First-principles data

compound & symmetry & case & functional & remark & result \\
\hline
BCu2GaS4 & I-4 & point defect Mg_Cu, site 2c at 0 0.5 0.25 & r2SCAN with HSE06 band edges & - & ε(+/-) − Ev 2.35 eV; Ec − ε(+/-) 0.73 eV \\
Cd3Te4Zn & P-43m & point defect Te_Zn & DD-RSH-CAM & - & ε(-/2-) − Ev 1.69 eV; Ec − ε(-/2-) 0.43 eV \\
amorphous Si4O5N2 & - & Hf on Si's site, mean over sites & r2SCAN meta-GGA & the same calculation in HSE06 failed its lab check in oxides; a learned potential made the glass & ε(+/0) − Ev -0.29 eV; ε(0/-) − Ev 3.96 eV \\
Cl9In2Ta3 & C2/m & point defect V_Ta, site 8j at 0.13 0.4 0.14 & HSE06 hybrid DFT & further charges may be stable & ε(0/-) − Ev 0.42 eV; Ec − ε(0/-) 1.25 eV; ε(-/2-) − Ev 0.77 eV; Ec − ε(-/2-) 0.90 eV; ε(2-/3-) − Ev 1.61 eV; Ec − ε(2-/3-) 0.06 eV \\
CaFe2O4-type BaLa2O4 & - & point defect V_O, site 4c at 0.49 0.25 0.28 & DD-RSH-CAM & further charges may be stable & ε(2+/+) − Ev 3.84 eV; Ec − ε(2+/+) 1.87 eV; ε(+/0) − Ev 5.08 eV; Ec − ε(+/0) 0.63 eV \\
C11H13ClN2O2 & P21 & point defect V_H, site 2a at 0.18 0.02 0.57 & DD-RSH-CAM & further charges may be stable & ε(0/-) − Ev 2.70 eV; Ec − ε(0/-) 3.13 eV \\
trigonal Ge2Sb2Te5 & - & point defect V_Sb & r2SCAN+rVV10 with HSE06 band edges & - & ε(0/-) − Ev 0.00 eV; Ec − ε(0/-) 0.53 eV; ε(-/2-) − Ev 0.00 eV; Ec − ε(-/2-) 0.53 eV; ε(2-/3-) − Ev 0.01 eV; Ec − ε(2-/3-) 0.52 eV \\
rhombohedral alite (Ca3O5Si) & - & point defect V_Ca, site 9b at 0.17 0.83 0.78 & HSE06 hybrid DFT & The perfect crystal gains by a distortion that a defect or a carrier set off in another calculation, so it is probably unstable at 0 K, and these numbers are for the undistorted form & ε(-/2-) − Ev 1.38 eV; Ec − ε(-/2-) 3.44 eV \\